Calculated properties

* Sr₂MnHfS₅ (No. 36): r2SCAN and PBEsol+U static permittivity 22
* Sr₁₁Ge₄N₆ (No. 125): r2SCAN shifted to the HSE06 gap refractive index at 589 nm (across c) 2.53, refractive index at 589 nm (along c) 2.71
* HfZrCoRh (No. 216): r²SCAN states at Fermi level with spin-orbit coupling 0.66 per eV per atom, cohesive energy with spin-orbit coupling 5.96 eV/atom
* NiZr₄N₅ (No. 87): HSE density of states within about 0.2 eV of the Fermi level 0.194 states/eV per atom, spin polarisation near the Fermi level -3.34 %, largest spin moment on one atom 1.673 μB
* La₂RuRh₃P₄ (No. 115): r²SCAN field gradient Vzz (La) -1.59 ×10²¹ V/m², field gradient's asymmetry (La) 0.43, quadrupole coupling size (La) 7.94 MHz, highest NQR line (La) 1.67 MHz, field gradient Vzz (Ru) -5.39 ×10²¹ V/m², field gradient's asymmetry (Ru) 0.00
* bismuth selenide (Bi₂Se₃) (No. 12), electrons as charge carriers: HSE06 with spin–orbit coupling Seebeck coefficient at 600 K (doping 1e+18 per cm³) -444 μV/K, Seebeck coefficient at 600 K (doping 1e+19 per cm³) -269 μV/K, Seebeck coefficient at 600 K (doping 1e+20 per cm³) -113 μV/K
* Ba₅Gd₈Zn₄O₂₁ (No. 87): HSE electronic permittivity 4.06, refractive index 2.01, birefringence 0.006, reflectance below the gap 0.113, electronic polarisability 67.1 Å³ per formula unit
* In₂AlAs₃ (No. 139): r²SCAN volume 21 Å³ per atom
* C₁₀H₁₄CuIS₂ (No. 12), hole transport: r2SCAN with spin–orbit coupling (remark: The holes are so heavy that they may hop rather than move in bands, which the calculation assumes) Seebeck coefficient at 600 K (doping 1e+18 per cm³) 731 μV/K, Seebeck coefficient at 600 K (doping 1e+19 per cm³) 532 μV/K, Seebeck coefficient at 600 K (doping 1e+20 per cm³) 333 μV/K, Seebeck coefficient at 600 K (doping 1e+21 per cm³) 125 μV/K
* TaCo3Zn2 (Cmmm): r²SCAN bulk modulus 168 GPa
* Sc₆GeS₄ (No. 12): r²SCAN density 3.66 g/cm³, energy above competing phases 48 meV/atom, cohesive energy 5.34 eV/atom, states at Fermi level 0.49 per eV per atom
* beta-sodium gallate: r²SCAN electrons per atom (filled shells, Ga 4s) 0.5, band centre from the valence band top (filled shells, Ga 4s) -4.78 eV, electrons per atom (filled shells, Ga 4p) 0.9, band centre from the valence band top (filled shells, Ga 4p) -2.62 eV, electrons per atom (filled shells, O 2p) 5.1, band centre from the valence band top (filled shells, O 2p) -1.37 eV
* triiron aluminide (Fe₃Al) (No. 139), ferromagnetic: r²SCAN calculated band gap 0.0 eV [observed: Fe3Al (Fm-3m): band gap 0 eV (metallic, no gap)]
* Sc₂Ni₁₅Ir₂ (No. 166): r²SCAN mean Bader basin volume (Sc) 10.7 Å³, mean Bader basin volume (Ni) 11.8 Å³, mean Bader basin volume (Ir) 16.9 Å³
* ordered Mg₀.₈Zn₀.₂O (No. 71), P = 8 GPa: r²SCAN mean lattice thermal conductivity at 300 K 29.27 W/(m K), mean lattice thermal conductivity at 300 K with a single isotope of each element 30.95 W/(m K)
* RhRu₂O₆ (No. 150): r²SCAN energy of formation -1.1 eV per atom